Zr₂N (space group P3̄m1) by HSE => unit cell volume (3 atoms) 48.88 Å³
SrMnOF₄ (space group Imma) by r2SCAN+U => volume of the conventional unit cell 367.4 Å³, number of atoms in the cell 28
BiRhRuO6 (space group C2) by r2SCAN+rVV10 => unit cell volume 415.8 Å³, number of formula units Z 4
TiCuSn (space group P6₃mc) by GGA-PBEsol => cell volume 98.19 Å³, number of atoms in the cell 6
Ti₆SnSb (space group Pm3̄) by GGA-PBEsol => unit cell volume 137.7 Å³, number of formula units Z 1
ZrHfMoN₃ (space group I4mm) by MACE-MPA-0 (machine-learned potential) => cell volume 138.1 Å³, number of atoms in the cell 12
Mn₃SiB (space group P6̄m2) by r²SCAN => unit cell volume (5 atoms) 58.30 Å³
CaCd₂Sb₂ (space group P3̄m1) by GGA-PBE => cell volume 147.6 Å³, number of atoms in the cell 5
PrSeS (space group P2₁/c) by GGA-PBEsol => cell volume V (12 atoms) 279.4 Å³
HfNbO₄ (space group I4₁/a) by r²SCAN => conventional cell volume (Z = 4) 263.7 Å³, volume per atom 10.99 Å³
KLiMg₂Br₆ (space group C2/c) by r2SCAN+rVV10 => unit cell volume 1279 Å³, number of formula units Z 4
C14 MgZn₂ by GGA-PBEsol => cell volume V (12 atoms) 190.4 Å³, volume per atom 15.87 Å³